Calculated properties

crystal, space group, theory, result
Ti3VO8, Cm, r2SCAN meta-GGA, volume of the conventional unit cell 284.4 Å³; number of atoms in the cell 24; volume per atom 11.85 Å³
SrBeAsF, P4/nmm, r2SCAN meta-GGA, unit-cell volume (8 atoms) 138.6 Å³